DFT results

Within rev-vdW-DF2, chalcopyrite silver gallium telluride is found to have a cell volume V of 494.9 Å³ and a number of formula units Z of 4.

Within vdW-DF-cx, C3Mo3Sn2Zr2 [#156] is found to have a unit cell volume of 179.5 Å³ and a number of atoms in the cell of 10.

Within rev-vdW-DF2, NaLi2Rh3S6 (sodium lithium rhodium sulfide) [#148] is found to have a unit cell volume (hexagonal axes) of 592.4 Å³ and a number of formula units Z of 3.

monoclinic double perovskite NbO6Sr2Yb was studied in r2SCAN0, where its volume of the unit cell (Z = 2) equals 273.0 Å³ and its volume per atom equals 13.65 Å³.

the Ni-Zn-Ga compound NiZnGa [#47] was studied in r²SCAN, where its cell volume (Z = 1) equals 44.28 Å³.

TiPtCuAu [I-4m2] was studied in SevenNet-l3i5 (machine-learned potential), where its unit cell volume (Z = 2) equals 121.7 Å³.

the Mn-Co-Pt compound Mn2CoPt [#123] was studied in r²SCAN, where its cell volume V (Z = 1) equals 53.20 Å³ and its volume per atom equals 13.30 Å³.

Within PBEsol, Pb5Se4Te [R-3m] is found to have a volume of the unit cell (hexagonal axes) of 880.5 Å³ and a number of atoms in the cell of 30.